At the GGA-PBEsol level, Al3InPSb3 (space group R3m) shows a conventional cell volume (hexagonal axes) of 670.6 Å³ and a number of formula units Z of 3.
According to GGA-PBEsol, AlCu2Ta (space group P4/mmm) has a unit-cell volume of 54.55 Å³ and a number of atoms in the cell of 4.
At the r²SCAN+rVV10 level, C10H10Cl2 (space group P21) shows a cell volume (Z = 2) of 433.8 Å³.
At the r2SCAN meta-GGA level, ZnAg2O2 (space group C2/c) shows a unit cell volume (20 atoms) of 332.0 Å³.
According to PET-OMat-S (machine-learned potential), AuCd2InSe4 (space group Cm) has a unit-cell volume (16 atoms) of 471.0 Å³ and a volume per atom of 29.43 Å³.
According to r2SCAN meta-GGA, Ni9Mg2Gd (space group R-3m) has a conventional cell volume (hexagonal axes) of 470.5 Å³, a number of atoms in the cell of 36 and a volume per atom of 13.07 Å³.
At the r2SCAN meta-GGA level, Nb2CaS6 (space group P-1) shows a volume of the conventional unit cell of 1577 Å³ and a number of formula units Z of 8.
According to PET-MAD-S 1.6 (machine-learned potential), InN (space group P42/mnm) has a unit cell volume of 129.7 Å³ and a number of atoms in the cell of 8.
According to r2SCAN meta-GGA, Na5Mn4Fe2Sb6 (space group P1) has a unit cell volume (17 atoms) of 429.9 Å³ and a volume per atom of 25.29 Å³.
At the GGA-PBEsol level, AlCNi3 (space group Pm-3m) shows a unit-cell volume (Z = 1) of 51.88 Å³.
At the optPBE-vdW level, SnAg5Sb (space group P4/mmm) shows a cell volume of 152.9 Å³, a number of atoms in the cell of 7 and a volume per atom of 21.84 Å³.
At the PET-MAD-S 1.6 (machine-learned potential) level, Ca3Sr2Ba (space group P4/mmm) (remark: doubtful: it relaxed to a cell whose proportions differ from the given one's by over 8%) shows a unit-cell volume (6 atoms) of 302.8 Å³.
At the DFT-LDA level, CdZnGe2P4 (space group I-4) shows a unit-cell volume of 325.9 Å³ and a number of formula units Z of 2.
According to MACE-MPA-0 (machine-learned potential), NiPd2CoFe3Mn (space group C2/m) has a volume of the unit cell of 206.9 Å³, a number of atoms in the cell of 16 and a volume per atom of 12.93 Å³.
At the DFT-LDA level, CaPb2Br6 (space group C2/m) shows a cell volume V of 558.2 Å³ and a number of atoms in the cell of 18.
At the r2SCAN meta-GGA level, PtAlTaO6 (space group P42nm) shows a unit cell volume of 188.8 Å³ and a number of formula units Z of 2.